Calculated properties

r²SCAN gives Sc2ZrInO (P4/mmm) a spin polarization at the Fermi level of -7 %.